First-principles data

r2SCAN meta-GGA run on YCuS2 (P3m1, #156) finished: volume of the conventional unit cell = 81.00 Å³, number of formula units Z = 1, volume per atom = 20.25 Å³
r2SCAN meta-GGA run on LaLu2Cu4 (Immm) finished: volume of the conventional unit cell = 282.4 Å³, number of formula units Z = 2
WC run on HgZnSTe (R3m) finished: volume of the conventional unit cell (hexagonal axes) = 319.0 Å³, number of formula units Z = 3
HSE06 hybrid DFT run on Ba2CoNiSb2 (P-6m2, #187) (remark: doubtful) finished: volume of the conventional unit cell (Z = 1) = 174.7 Å³